Calculations on Ca1 H4 N12 P6 in Cmce with r2SCAN meta-GGA yield a field gradient Vzz (Ca) of -2.23 ×10²¹ V/m², a field gradient's asymmetry (Ca) of 0.07, a quadrupole coupling size (Ca) of 2.20 MHz, a highest NQR line (Ca) of 0.472 MHz, a field gradient Vzz (H) of 3.36 ×10²¹ V/m² and a field gradient's asymmetry (H) of 0.18.
Calculations on Au2 O4 Ra1 in I41/a with r2SCAN meta-GGA yield a distance to the next valence band of 0.00 eV.